Calculated properties

ordered Ga0.5Sc0.5N (No. 160) was studied in r²SCAN, where its hole effective mass (harmonic mean over directions) equals 0.824 m_0.